Calculated properties

| Crystal | Space group | Method | Volume of the unit cell [Å³] | Number of atoms in the cell |
|---|---|---|---|---|
| Cu2Ag3 | C2/m | SOGGA | 144.3 | 10 |